Calculated properties

Crystal  Symmetry  Case  measured  Theory  Result
CaTa4Se8  R-3m, No. 166  -  -  r2SCAN  permittivity at 633 nm (ε1) -0.15; permittivity at 633 nm (ε2) 2.3
α-cristobalite germanium dioxide  P4_12_12, No. 92  -0.8% uniaxial strain along [110]  unstrained GeO2 (amorphous): refractive index = 1.607 (at 589 nm)  G0W0+BSE  binding energy of the lowest direct exciton 0.837 eV; refractive index at 589 nm with excitons 1.729
Pt2Ge  P6_3/mmc, No. 194  -  -  r2SCAN  formation energy -0.3 eV/atom
BaPt4Sn12  Im-3, No. 204  -  -  r2SCAN  absorption of a small sphere in water (400 to 700 nm) 14 μm²/μm³; absorption of a small sphere in water (700 to 1350 nm) 5.6 μm²/μm³
Fr2KScBr6  Fm-3m  -  -  r²SCAN+rVV10  nearest neighbours (Sc–Br) 2.64 Å; nearest neighbours (K–Br) 3.07 Å; nearest neighbours (Fr–Br) 4.04 Å
K2Al2O3F2  C2/m, No. 12  mobile holes (h⁺)  -  HSE06 + spin-orbit coupling  Seebeck coefficient at 600 K (doping 1e+18 per cm³) 731 μV/K; Seebeck coefficient at 600 K (doping 1e+19 per cm³) 532 μV/K; Seebeck coefficient at 600 K (doping 1e+20 per cm³) 334 μV/K; Seebeck coefficient at 600 K (doping 1e+21 per cm³) 138 μV/K
ZrSi2 on BeTe(001)  -  -  -  r2SCAN  interface energy 0.25 J/m²
Ti2VRu3  P4/mmm, No. 123  -  -  r2SCAN  electrons per atom (filled shells, Ti 3d) 2.8; band centre from the Fermi level (filled shells, Ti 3d) -2.94 eV; electrons per atom (filled shells, V 3d) 3.7; band centre from the Fermi level (filled shells, V 3d) -2.69 eV; electrons per atom (filled shells, Ru 4d) 7.4; band centre from the Fermi level (filled shells, Ru 4d) -3.30 eV